Cs2 La1 O4 Y1 in P2/m by DFT (PBEsol) -> directionally averaged hole effective mass (harmonic mean) 1.023 m₀, median energy of optical transitions 8.488 eV
Br3F in Cmc21 by r²SCAN+D3(BJ) -> directionally averaged hole effective mass (harmonic mean) 2.365 m₀
Pb2 S3 Se1 Sn2 in Cm by HLE17 (remark: doubtful) -> directionally averaged hole effective mass (harmonic mean) 0.148 m₀
Au2 Mg1 S3 Se1 Si1 in Cm by DFT (PBEsol) -> directionally averaged hole effective mass (harmonic mean) 0.459 m₀, arithmetic mean of the Voigt and Reuss shear moduli 17.45 GPa, modulus of elasticity (Hill average) 47.25 GPa, median energy of optical transitions 4.480 eV, VRH Poisson's ratio 0.354
Al2Se2S3 in C2/m by HSE06+D3(BJ) -> directionally averaged hole effective mass (harmonic mean) 0.355 m₀
Ag1 Au1 Ca2 Te6 Y2 in Amm2 by DFT (PBEsol) -> directionally averaged hole effective mass (harmonic mean) 0.296 m₀, arithmetic mean of the Voigt and Reuss shear moduli 12.28 GPa, modulus of elasticity (Hill average) 33.71 GPa, ω_max(Γ) of the simulation cell 177.8 cm-1, CaYAgTe3–CaYAuTe3 mixing energy (Cmcm endmembers as reference) -0.342 meV atom⁻¹, VRH Poisson's ratio 0.372
K2 Nb1 O6 Ta1 in Cm, ε = +2% along [001], all other strain components zero by TASK (remark: doubtful) -> directionally averaged hole effective mass (harmonic mean) 1.686 m₀
SrPbCr2O8 in I-4m2 by SCAN+rVV10 -> directionally averaged hole effective mass (harmonic mean) 1.986 m₀
Al3 As3 In1 Sb1 in P3m1 by DFT (r2SCAN) -> directionally averaged hole effective mass (harmonic mean) 0.249 m₀
C18H15NO2 in P2_1 by DFT (LDA) -> directionally averaged hole effective mass (harmonic mean) 5.130 m₀
Be2 Ge2 P3 Sb1 in C2 by DFT (r2SCAN) -> directionally averaged hole effective mass (harmonic mean) 0.207 m₀
F6 P1 Tl1 in R-3 by DFT (r2SCAN) -> directionally averaged hole effective mass (harmonic mean) 4.171 m₀
Cs3Tl2InO6 in C2/m by DFT (r2SCAN) (remark: doubtful) -> directionally averaged hole effective mass (harmonic mean) 1.769 m₀
K2 P1 Rb1 in Fm-3m by PBEsol+D3(BJ)-ATM -> directionally averaged hole effective mass (harmonic mean) 0.973 m₀, arithmetic mean of the Voigt and Reuss shear moduli 12.12 GPa, modulus of elasticity (Hill average) 30.37 GPa, C11 28.39 GPa, C12 16.46 GPa
zinc blende beryllium selenide in F-43m, (111) biaxial strain, ε_∥ = -3%, ε_⊥ = 0 by DFT (r2SCAN) -> directionally averaged hole effective mass (harmonic mean) 0.361 m₀, energy difference ΔE with respect to the unstrained lattice 21.83 meV atom⁻¹, average in-plane stress (tensile positive) -7.116 GPa
C4H12Br4FeAs in F-43m, under 1 GPa pressure by HSEsol -> directionally averaged hole effective mass (harmonic mean) 0.972 m₀, highest spin moment of any atom 3.975 μB